Calculated properties

At the Boltzmann equation in the hybrid HSE06 level, F6 Li1 Ni1 Tl1 (P4_2nm, tetragonal) shows a mean width of the phonons, as a share of their frequency, in HSE06 at 300 K of 8.5 %.